Calculations on monoclinic MnSnSbO6 (C2/c) with HSE06 hybrid DFT yield a calculated band gap of 2.22 eV. With HSE06 hybrid DFT, we obtain for monoclinic AgNi(CO3)2 (C2/c) a calculated band gap of 1.76 eV. Calculations on monoclinic Ag2ZnSiS2TeSe (Cm) with GGA-PBEsol yield a calculated band gap of 0.16 eV. With HSE06 hybrid DFT, we obtain for monoclinic KPrSiS4 (P2_1) (remark: 4f levels left out) a calculated band gap of 3.55 eV. With HSE06 hybrid DFT, we obtain for rhombohedral TiVO3 (R3c) a calculated band gap of 1.25 eV. Calculations on hexagonal CuReN2 (P6_3/mmc) with r2SCAN meta-GGA yield a calculated band gap of 0.62 eV. Calculations on TlNiAlF6 (P312) (+3.6% biaxial strain in the (0001) plane) with PBEsol+DMFT yield a calculated band gap of 5.62 eV. In the lab, BiTaO4 (phase not stated) shows a band gap of 2.6 eV. With r2SCAN meta-GGA, we obtain for monoclinic BiTaO4 (Cm) a calculated band gap of 3.33 eV. Calculations on monoclinic BiSbTe2Br2 (Pm) (in the unit cell of BiSbTe2I2) with HSE06+D3 yield a calculated band gap of 1.64 eV. Calculations on CsGaNpBr6 (P312) with r2SCAN+U yield a calculated band gap of 1.29 eV. Calculations on tetragonal ordered Ba0.5Sr1.5Zn (P4mm) (uniaxial strain ε = -1% along [001]) with HSE06 hybrid DFT yield a calculated band gap of 0.00 eV. With HISS+SOC, we obtain for orthorhombic InGaNAs(110) surface (Pmc2_1) (slab thickness = 9.9 Å) a calculated band gap of 1.57 eV. Experiment gives unstrained TiSi (Pnma) a band gap of 0 eV (metallic, no gap). Calculations on TiSi (P213) (on the lattice of MnSi) with PBEsol+DMFT yield a calculated band gap of 0.00 eV. Calculations on tetragonal NiPd4 (I4/mmm) with HSE06 hybrid DFT yield a calculated band gap of 0.00 eV. Calculations on trigonal Ba6NiAg (P-31c) with r2SCAN meta-GGA yield a calculated band gap of 0.00 eV. With HSE06 hybrid DFT, we obtain for orthorhombic InGaBP3 (Imm2) a calculated band gap of 1.18 eV. Calculations on tetragonal NiCl2F2 (P4/mbm) with HSE06 hybrid DFT yield a calculated band gap of 2.98 eV. Calculations on Nb2S3 (C2/m) with HSE06 hybrid DFT yield a calculated band gap of 0.00 eV. With DD-r2SCANH+SOC, we obtain for trigonal Ba3In3Ge2SbO14 (P321) a calculated band gap of 5.72 eV. With r2SCAN+SOC, we obtain for tetragonal AgHg2GaS4 (I-42m) (+2% isotropic strain within the (001) plane) a calculated band gap of 0.52 eV. Experiment gives ZrSi (B27, Pnma) a band gap of 0 eV (metallic, no gap). Calculations on cubic ZrSi (Pm-3m) with LAK yield a calculated band gap of 0.00 eV. With HSE06 hybrid DFT, we obtain for a random alloy of ZnSn0.25Ge0.75As2 (I-42d) a calculated band gap of 0.98 eV. Calculations on tetragonal PaAgSbN (P4/nmm) with HSE06 hybrid DFT yield a calculated band gap of 0.00 eV. With HSE06 hybrid DFT, we obtain for monoclinic Ba2CaFeV2F14 (C2/c) a calculated band gap of 2.47 eV. Calculations on orthorhombic Ba2Zn3Ga (Fmmm) with r2SCAN meta-GGA yield a calculated band gap of 0.00 eV. Calculations on tetragonal WRh4 (I4/mmm) with MS-B86bl yield a calculated band gap of 0.00 eV. With SOGGA, we obtain for cubic HfAg4Zn (F-43m) (in the unit cell of HfLi4Zn) a calculated band gap of 0.00 eV. With r2SCAN meta-GGA, we obtain for YMn6Al6 (Imm2) a calculated band gap of 0.00 eV. Calculations on hexagonal FeInO3 (P6_3/mmc) with r2SCAN meta-GGA yield a calculated band gap of 1.33 eV. Calculations on MnCu2Zn (P4/mmm) (-1.5% biaxial strain in the (001) plane, other dimensions held) with HSE06 hybrid DFT yield a calculated band gap of 0.00 eV. With HISS+SOC, we obtain for the (010) surface of LaPdAuSn2 (P21/m) (4.6 Å film) a calculated band gap of 0.00 eV. Calculations on AcInO2Se (P21/m) with HSE06 hybrid DFT yield a calculated band gap of 2.56 eV.